Computed values

HSE06 predicts that substitutional oxygen on the phosphorus site (O_P) in alpha-cadmium diphosphide (position 4a, x/a = 0.01, y/b = 0.73, z/c = 0.15) has a charge-state transition level (+1/−1) referenced to the VBM of 1.16 eV and a charge-state transition level (+1/−1) under the CBM of 0.95 eV.
HSE06 predicts that Zr on Y's site in YWN3 in P21/m has a charge-state transition level (+1/0) referenced to the VBM of 2.36 eV and a donor ionization energy (+1/0) of 0.03 eV.
r²SCAN predicts that interstitial Cu in amorphous AlN (mean over sites) (remark: the same calculation in HSE06 failed its lab check in oxides; a learned potential made the glass) has a charge-state transition level (+2/+1) referenced to the VBM of -0.02 eV, a charge-state transition level (+1/0) referenced to the VBM of 2.27 eV, an acceptor ionization energy (0/−1) of 2.16 eV and a charge-state transition level (+1/−1) referenced to the VBM of 2.22 eV.
HSE06 predicts that Te on Zn's site in CdZnTe2 in Cm (site 2a at 0.75 0 0.42) has a charge-state transition level (+2/+1) referenced to the VBM of 0.07 eV, a charge-state transition level (+2/+1) under the CBM of 1.77 eV, a charge-state transition level (+1/0) referenced to the VBM of 0.44 eV, a donor ionization energy (+1/0) of 1.40 eV, an acceptor ionization energy (0/−1) of 1.13 eV and a charge-state transition level (0/−1) under the CBM of 0.71 eV.
r2SCAN+rVV10 with HSE06 band edges predicts that substitutional nitrogen on the selenium site (N_Se) in SnAlCuSe₄ in I-4 (remark: further charges may be stable) has an acceptor ionization energy (0/−1) of 0.58 eV and a charge-state transition level (0/−1) under the CBM of 1.01 eV.
r2SCAN with HSE06 band edges predicts that Fe on Ta's site in BaTa2O6 in P-31m has a charge-state transition level (−2/−3) referenced to the VBM of 5.28 eV and a charge-state transition level (−2/−3) under the CBM of 0.65 eV.
r2SCAN with HSE06 band edges gives Al vacancy in InAlN2 in Pmc21 a charge-state transition level (+3/+1) referenced to the VBM of 0.82 eV, a charge-state transition level (+3/+1) under the CBM of 1.68 eV, a charge-state transition level (−1/−2) referenced to the VBM of 1.89 eV, a charge-state transition level (−1/−2) under the CBM of 0.62 eV, a charge-state transition level (−2/−3) referenced to the VBM of 2.27 eV and a charge-state transition level (−2/−3) under the CBM of 0.24 eV.
HSE06 gives substitutional chlorine on the oxygen site (Cl_O) in HgNa₂O₂ in I4/mmm a charge-state transition level (+1/0) referenced to the VBM of 2.01 eV, a donor ionization energy (+1/0) of 0.95 eV, an acceptor ionization energy (0/−1) of 2.49 eV and a charge-state transition level (0/−1) under the CBM of 0.47 eV.
r2SCAN+rVV10 with HSE06 band edges gives substitutional tellurium on the bismuth site (Te_Bi) in Bi₄Au₃Y₃ in I-43d a charge-state transition level (+1/0) referenced to the VBM of 0.74 eV and a donor ionization energy (+1/0) of 0.00 eV.
r2SCAN with HSE06 band edges predicts that substitutional sulfur on the arsenic site (S_As) in lanthanum diarsenide (LaAs₂) in Cc (position 4a, x/a = 0.2, y/b = 0.38, z/c = 0.1) (remark: further charges may be stable) has a charge-state transition level (+1/0) referenced to the VBM of 1.04 eV and a donor ionization energy (+1/0) of 0.01 eV.
As measured, SiC (4H, P63mc) has a defect level below the conduction band of 67 meV (for As, donor, hexagonal site, Hall effect) and a defect level below the conduction band of 127 meV, or 0.127 eV (for As, donor, cubic site). r2SCAN with HSE06 band edges gives substitutional arsenic on the silicon site (As_Si) in 10H-carborundum in P3m1 (crystallographic site 1c: x/a = 2/3, y/b = 1/3, z/c = 0.7) a charge-state transition level (+1/0) referenced to the VBM of 2.84 eV and a donor ionization energy (+1/0) of 0.06 eV.
HSE06 gives substitutional germanium on the zirconium site neighboring substitutional calcium on the zirconium site (Ge_Zr–Ca_Zr) in monoclinic zirconium(IV) oxide (remark: the host may rearrange around Ca_Zr–Ge_Zr(0)) a charge-state transition level (0/−2) referenced to the VBM of 1.51 eV and a charge-state transition level (0/−2) under the CBM of 3.70 eV.